Simulation summary

compound; symmetry; functional; result
CoNi4Zn; P4/mmm; r2SCAN; "ωp 4.86 eV; Fermi velocity vF (rms) 3.58 ×10⁵ m/s; interconnect figure of merit ρλ 7.96 ×10⁻¹⁶ Ω m²; plasma frequency along the direction where it is lowest 2.89 eV; Drude plasma energy (maximum over directions) 5.59 eV; product of bulk resistivity and mean free path (ρ0λ) along the optimal axis 5.94 ×10⁻¹⁶ Ω m²"
Mo2TeSe2S; P3m1; r2SCAN+rVV10; "ωp 0.55 eV; Fermi velocity vF (rms) 1.91 ×10⁵ m/s; interconnect figure of merit ρλ 332 ×10⁻¹⁶ Ω m²; plasma frequency along the direction where it is lowest 0.00 eV; Drude plasma energy (maximum over directions) 0.68 eV; product of bulk resistivity and mean free path (ρ0λ) along the optimal axis 221 ×10⁻¹⁶ Ω m²"
BaIrGe3; I4mm; r2SCAN; "ωp 3.90 eV; Fermi velocity vF (rms) 6.12 ×10⁵ m/s; interconnect figure of merit ρλ 20.8 ×10⁻¹⁶ Ω m²; plasma frequency along the direction where it is lowest 3.61 eV; Drude plasma energy (maximum over directions) 4.42 eV; product of bulk resistivity and mean free path (ρ0λ) along the optimal axis 15.6 ×10⁻¹⁶ Ω m²"
Au5Sc4La; P4/mmm; r2SCAN; "ωp 4.67 eV; Fermi velocity vF (rms) 5.49 ×10⁵ m/s; interconnect figure of merit ρλ 13.1 ×10⁻¹⁶ Ω m²; plasma frequency along the direction where it is lowest 2.27 eV; Drude plasma energy (maximum over directions) 5.50 eV; product of bulk resistivity and mean free path (ρ0λ) along the optimal axis 9.75 ×10⁻¹⁶ Ω m²"
Sc8CAs3Se4; R-3m; r2SCAN; "ωp 3.69 eV; Fermi velocity vF (rms) 5.17 ×10⁵ m/s; interconnect figure of merit ρλ 19.3 ×10⁻¹⁶ Ω m²; plasma frequency along the direction where it is lowest 3.35 eV; Drude plasma energy (maximum over directions) 3.84 eV; product of bulk resistivity and mean free path (ρ0λ) along the optimal axis 17.8 ×10⁻¹⁶ Ω m²"
ZnPdRuSc; Pmmm; r2SCAN; "ωp 4.64 eV; Fermi velocity vF (rms) 5.82 ×10⁵ m/s; interconnect figure of merit ρλ 13.9 ×10⁻¹⁶ Ω m²; plasma frequency along the direction where it is lowest 3.82 eV; Drude plasma energy (maximum over directions) 5.15 eV; product of bulk resistivity and mean free path (ρ0λ) along the optimal axis 10.6 ×10⁻¹⁶ Ω m²"
ErCu2In; Fm-3m; r2SCAN; "ωp 5.23 eV; Fermi velocity vF (rms) 7.43 ×10⁵ m/s; interconnect figure of merit ρλ 14.1 ×10⁻¹⁶ Ω m²"
PdPt2; I4/mmm; r2SCAN; "ωp 7.54 eV; Fermi velocity vF (rms) 4.58 ×10⁵ m/s; interconnect figure of merit ρλ 4.80 ×10⁻¹⁶ Ω m²; plasma frequency along the direction where it is lowest 7.41 eV; Drude plasma energy (maximum over directions) 7.61 eV; product of bulk resistivity and mean free path (ρ0λ) along the optimal axis 4.71 ×10⁻¹⁶ Ω m²"
MoV2B6; P6/mmm; r2SCAN; "ωp 5.56 eV; Fermi velocity vF (rms) 5.08 ×10⁵ m/s; interconnect figure of merit ρλ 8.78 ×10⁻¹⁶ Ω m²; plasma frequency along the direction where it is lowest 5.02 eV; Drude plasma energy (maximum over directions) 6.51 eV; product of bulk resistivity and mean free path (ρ0λ) along the optimal axis 6.30 ×10⁻¹⁶ Ω m²"
Mg7Ca2; R-3m; r2SCAN; "ωp 4.16 eV; Fermi velocity vF (rms) 5.83 ×10⁵ m/s; interconnect figure of merit ρλ 18.3 ×10⁻¹⁶ Ω m²; plasma frequency along the direction where it is lowest 3.91 eV; Drude plasma energy (maximum over directions) 4.28 eV; product of bulk resistivity and mean free path (ρ0λ) along the optimal axis 17.7 ×10⁻¹⁶ Ω m²"
YPdZn; Pnma; r2SCAN; "ωp 3.98 eV; Fermi velocity vF (rms) 5.02 ×10⁵ m/s; interconnect figure of merit ρλ 16.7 ×10⁻¹⁶ Ω m²; plasma frequency along the direction where it is lowest 2.51 eV; Drude plasma energy (maximum over directions) 4.99 eV; product of bulk resistivity and mean free path (ρ0λ) along the optimal axis 10.3 ×10⁻¹⁶ Ω m²"
Al2Zr5Sc; Pbam; r2SCAN; "ωp 2.53 eV; Fermi velocity vF (rms) 2.42 ×10⁵ m/s; interconnect figure of merit ρλ 20.2 ×10⁻¹⁶ Ω m²; plasma frequency along the direction where it is lowest 2.31 eV; Drude plasma energy (maximum over directions) 2.87 eV; product of bulk resistivity and mean free path (ρ0λ) along the optimal axis 16.7 ×10⁻¹⁶ Ω m²"